Formula, Space group, Functional, "Calculated smallest direct band-gap energy E_g,dir [eV]", Bandgap calculated with spin–orbit coupling (SOC) [eV]
LiHCO₃, P1̄, HSE06, 7.60, 7.40